Calculated properties

r2SCAN predicts that AgF (Pmmn, #59) has a plasma frequency of 0.76 eV, a rms Fermi velocity of 2.03 ×10⁵ m/s, a resistivity times mean free path of 221 ×10⁻¹⁶ Ω m², a lowest plasma frequency of 0.61 eV, a highest plasma frequency of 0.87 eV and a resistivity times mean free path along best axis of 151 ×10⁻¹⁶ Ω m².
r²SCAN+rVV10 gives La4Bi2SeS (Imma) a plasma frequency of 2.80 eV, a rms Fermi velocity of 5.12 ×10⁵ m/s, a resistivity times mean free path of 33.0 ×10⁻¹⁶ Ω m², a lowest plasma frequency of 2.76 eV, a highest plasma frequency of 2.84 eV and a resistivity times mean free path along best axis of 32.4 ×10⁻¹⁶ Ω m².
r²SCAN+rVV10 predicts that Y4Sb2PTe (P2/m, #10) has a plasma frequency of 3.61 eV, a rms Fermi velocity of 7.62 ×10⁵ m/s, a resistivity times mean free path of 28.9 ×10⁻¹⁶ Ω m², a lowest plasma frequency of 3.50 eV, a highest plasma frequency of 3.67 eV and a resistivity times mean free path along best axis of 28.2 ×10⁻¹⁶ Ω m².
r2SCAN gives Pd3SbO8 (R-3m, #166) a plasma frequency of 1.63 eV, a rms Fermi velocity of 2.22 ×10⁵ m/s, a resistivity times mean free path of 43.8 ×10⁻¹⁶ Ω m², a lowest plasma frequency of 1.29 eV, a highest plasma frequency of 2.16 eV and a resistivity times mean free path along best axis of 26.7 ×10⁻¹⁶ Ω m².
r2SCAN gives YMg3Ir (P2_1/m, #11) a plasma frequency of 3.98 eV, a rms Fermi velocity of 4.86 ×10⁵ m/s, a resistivity times mean free path of 16.6 ×10⁻¹⁶ Ω m², a lowest plasma frequency of 3.54 eV, a highest plasma frequency of 4.59 eV and a resistivity times mean free path along best axis of 12.5 ×10⁻¹⁶ Ω m².
r2SCAN gives Ti2RhAu (P4/mmm, #123) a plasma frequency of 4.77 eV, a rms Fermi velocity of 4.46 ×10⁵ m/s, a resistivity times mean free path of 10.1 ×10⁻¹⁶ Ω m², a lowest plasma frequency of 4.40 eV, a highest plasma frequency of 5.44 eV and a resistivity times mean free path along best axis of 8.42 ×10⁻¹⁶ Ω m².
r2SCAN predicts that ZrTi2NiPd3As4 (Pm, #6) has a plasma frequency of 0.99 eV, a rms Fermi velocity of 2.23 ×10⁵ m/s, a resistivity times mean free path of 121 ×10⁻¹⁶ Ω m², a lowest plasma frequency of 0.79 eV, a highest plasma frequency of 1.08 eV and a resistivity times mean free path along best axis of 98.8 ×10⁻¹⁶ Ω m².
r2SCAN gives YNi5Sb3 (Cmcm, #63) a plasma frequency of 3.29 eV, a rms Fermi velocity of 3.49 ×10⁵ m/s, a resistivity times mean free path of 17.3 ×10⁻¹⁶ Ω m², a lowest plasma frequency of 2.22 eV, a highest plasma frequency of 4.15 eV and a resistivity times mean free path along best axis of 10.7 ×10⁻¹⁶ Ω m².
r2SCAN gives Pd3AuGa (P-1) a plasma frequency of 5.29 eV, a rms Fermi velocity of 6.47 ×10⁵ m/s, a resistivity times mean free path of 11.9 ×10⁻¹⁶ Ω m², a lowest plasma frequency of 4.97 eV, a highest plasma frequency of 5.60 eV and a resistivity times mean free path along best axis of 11.0 ×10⁻¹⁶ Ω m².
r2SCAN gives Tm2OsB6 (Pbam) a plasma frequency of 1.70 eV, a rms Fermi velocity of 4.07 ×10⁵ m/s, a resistivity times mean free path of 74.3 ×10⁻¹⁶ Ω m², a lowest plasma frequency of 1.20 eV, a highest plasma frequency of 1.95 eV and a resistivity times mean free path along best axis of 60.2 ×10⁻¹⁶ Ω m².
r2SCAN gives Ta5N6 (P63/mcm) a plasma frequency of 3.07 eV, a rms Fermi velocity of 3.29 ×10⁵ m/s, a resistivity times mean free path of 18.0 ×10⁻¹⁶ Ω m², a lowest plasma frequency of 2.78 eV, a highest plasma frequency of 3.57 eV and a resistivity times mean free path along best axis of 13.6 ×10⁻¹⁶ Ω m².
r2SCAN predicts that Sr2RhAuC (P4/mmm, #123) has a plasma frequency of 4.37 eV, a rms Fermi velocity of 7.40 ×10⁵ m/s, a resistivity times mean free path of 19.6 ×10⁻¹⁶ Ω m², a lowest plasma frequency of 2.25 eV, a highest plasma frequency of 6.86 eV and a resistivity times mean free path along best axis of 8.11 ×10⁻¹⁶ Ω m².
r²SCAN+U gives Sr2FeO4 (I4/mmm) a plasma frequency of 2.44 eV, a rms Fermi velocity of 5.86 ×10⁵ m/s, a resistivity times mean free path of 49.3 ×10⁻¹⁶ Ω m², a lowest plasma frequency of 0.74 eV, a highest plasma frequency of 2.94 eV and a resistivity times mean free path along best axis of 34.1 ×10⁻¹⁶ Ω m².
r2SCAN gives LaAuGa3 (I-4m2) a plasma frequency of 4.58 eV, a rms Fermi velocity of 7.70 ×10⁵ m/s, a resistivity times mean free path of 19.0 ×10⁻¹⁶ Ω m², a lowest plasma frequency of 3.77 eV, a highest plasma frequency of 4.94 eV and a resistivity times mean free path along best axis of 17.8 ×10⁻¹⁶ Ω m².
r2SCAN predicts that Sr2Ag4Ga3Sn (P-4m2, #115) has a plasma frequency of 4.92 eV, a rms Fermi velocity of 7.01 ×10⁵ m/s, a resistivity times mean free path of 15.2 ×10⁻¹⁶ Ω m², a lowest plasma frequency of 2.03 eV, a highest plasma frequency of 5.86 eV and a resistivity times mean free path along best axis of 10.8 ×10⁻¹⁶ Ω m².
r2SCAN predicts that CaMn4In8 (I4/mmm, #139) has a plasma frequency of 4.33 eV, a rms Fermi velocity of 6.02 ×10⁵ m/s, a resistivity times mean free path of 17.4 ×10⁻¹⁶ Ω m², a lowest plasma frequency of 4.21 eV, a highest plasma frequency of 4.57 eV and a resistivity times mean free path along best axis of 16.2 ×10⁻¹⁶ Ω m².